Simulation summary

AgPt₄Pd₅ (space group P4/mmm); DFT-r2SCAN; mean Bader charge (Pd) 0.09 e; mean Bader charge (Pt) -0.14 e; mean Bader charge (Ag) 0.11 e
Al₂GaSb₃ (space group Cc); r²SCAN+rVV10; mean Bader charge (Ga) 0.40 e; mean Bader charge (Al) 1.81 e; mean Bader charge (Sb) -1.34 e
ZnCa₂BaSe₄ (space group Cmcm); r²SCAN+rVV10; mean Bader charge (Ba) 1.47 e; mean Bader charge (Ca) 1.50 e; mean Bader charge (Zn) 0.76 e; mean Bader charge (Se) -1.31 e
Y₆C₂O₃N (space group C2/m); DFT-r2SCAN; mean Bader charge (Y) 1.87 e; mean Bader charge (C) -2.30 e; mean Bader charge (O) -1.54 e; mean Bader charge (N) -2.00 e
Au₆MgSc (space group C2/m); DFT-r2SCAN; mean Bader charge (Sc) 1.72 e; mean Bader charge (Mg) 1.65 e; mean Bader charge (Au) -0.56 e
CaK₄F₆ (space group R3̄c); DFT-r2SCAN; mean Bader charge (K) 0.88 e; mean Bader charge (Ca) 1.63 e; mean Bader charge (F) -0.86 e
Ni₂NbMg (space group Fm3̄m); DFT-r2SCAN; mean Bader charge (Mg) 1.57 e; mean Bader charge (Nb) 0.90 e; mean Bader charge (Ni) -1.24 e
AlB2-type ZrB₂; DFT-r2SCAN; mean Bader charge (Zr) 1.64 e; mean Bader charge (B) -0.82 e
Al₄Ag₄Ca₃ (space group I4̄3m); DFT-r2SCAN; mean Bader charge (Ca) 1.41 e; mean Bader charge (Ag) -1.99 e; mean Bader charge (Al) 0.94 e
Ti4Ta2Al3C3 (space group C2/c); DFT-r2SCAN; mean Bader charge (Ti) 1.44 e; mean Bader charge (Ta) 1.08 e; mean Bader charge (Al) -0.62 e; mean Bader charge (C) -2.03 e
Na₂KP (space group Pmmn); r²SCAN+rVV10; mean Bader charge (K) 0.71 e; mean Bader charge (Na) 0.75 e; mean Bader charge (P) -2.21 e
Sn₃AuY₃ (space group C2/m); DFT-r2SCAN; mean Bader charge (Y) 1.58 e; mean Bader charge (Au) -1.43 e; mean Bader charge (Sn) -1.11 e
K₁₀O₃I₄ (space group I4/mmm); r²SCAN+rVV10; mean Bader charge (K) 0.79 e; mean Bader charge (O) -1.52 e; mean Bader charge (I) -0.82 e
Sc₂Y (space group C2/m); DFT-r2SCAN; mean Bader charge (Y) 0.06 e; mean Bader charge (Sc) 0.03 e
MnNaCs₂F₆ (space group C2/m); r²SCAN+U; mean Bader charge (Cs) 0.92 e; mean Bader charge (Na) 0.90 e; mean Bader charge (Mn) 2.03 e; mean Bader charge (F) -0.80 e
Au2UI8 (space group P-1); r²SCAN+rVV10; mean Bader charge (Au) 0.03 e; mean Bader charge (U) 1.94 e; mean Bader charge (I) -0.25 e
C4H14Al2N2O10P2 (space group P21/c); r²SCAN+rVV10; mean Bader charge (N) -1.17 e; mean Bader charge (H) 0.29 e; mean Bader charge (Al) 2.60 e; mean Bader charge (C) 0.28 e; mean Bader charge (P) 3.89 e; mean Bader charge (O) -1.58 e
Ag₂LaCa (space group P4/mmm); DFT-r2SCAN; mean Bader charge (Ca) 1.34 e; mean Bader charge (La) 1.30 e; mean Bader charge (Ag) -1.32 e
AlZnBS₄ (space group I4̄); DFT-r2SCAN; mean Bader charge (Zn) 0.98 e; mean Bader charge (Al) 2.34 e; mean Bader charge (B) 1.66 e; mean Bader charge (S) -1.24 e
TlAc2PuO8 (space group P2/m); DFT-r2SCAN; mean Bader charge (Tl) 1.53 e; mean Bader charge (Ac) 2.35 e; mean Bader charge (Pu) 2.75 e; mean Bader charge (O) -1.12 e
V₂TiO₆ (space group Cm); r²SCAN+U; mean Bader charge (Ti) 2.38 e; mean Bader charge (V) 2.20 e; mean Bader charge (O) -1.13 e
TlCsF₃ (space group Fm3̄m); DFT-r2SCAN; mean Bader charge (Cs) 0.92 e; mean Bader charge (Tl) 1.39 e; mean Bader charge (F) -0.77 e
ScAuOSe (space group P222₁); DFT-r2SCAN; mean Bader charge (Au) -0.08 e; mean Bader charge (Sc) 2.02 e; mean Bader charge (O) -1.37 e; mean Bader charge (Se) -0.57 e
Mg₂BaSi (space group P4/nmm); DFT-r2SCAN; mean Bader charge (Ba) 1.09 e; mean Bader charge (Mg) 0.81 e; mean Bader charge (Si) -2.72 e
In₇Cu₅La (space group Imm2); DFT-r2SCAN; mean Bader charge (La) 1.33 e; mean Bader charge (Cu) -0.24 e; mean Bader charge (In) -0.01 e
Cs2Na(NH2)3 (space group P42/m); DFT-r2SCAN; mean Bader charge (Cs) 0.81 e; mean Bader charge (Na) 0.86 e; mean Bader charge (N) -1.35 e; mean Bader charge (H) 0.26 e
Au₂Sr₆N₃Cl (space group P3̄m1); DFT-r2SCAN; mean Bader charge (Sr) 1.41 e; mean Bader charge (Au) -0.86 e; mean Bader charge (N) -1.96 e; mean Bader charge (Cl) -0.87 e
melilite-type CoBa₂Ge₂O₇; r²SCAN+U; mean Bader charge (Ba) 1.65 e; mean Bader charge (Co) 1.37 e; mean Bader charge (Ge) 2.40 e; mean Bader charge (O) -1.35 e
Al₂Au₁₃ (space group P1̄); DFT-r2SCAN; mean Bader charge (Au) -0.31 e; mean Bader charge (Al) 2.02 e
TaRb₂OCl₅ (space group I4mm); r²SCAN+rVV10; mean Bader charge (Rb) 0.89 e; mean Bader charge (Ta) 2.65 e; mean Bader charge (O) -1.02 e; mean Bader charge (Cl) -0.68 e
Al₅Ga₈Ag (space group I4̄); DFT-r2SCAN; mean Bader charge (Ag) -0.20 e; mean Bader charge (Ga) -0.57 e; mean Bader charge (Al) 0.95 e
AuPtTi (space group P4/nmm); DFT-r2SCAN; mean Bader charge (Ti) 1.65 e; mean Bader charge (Pt) -0.97 e; mean Bader charge (Au) -0.68 e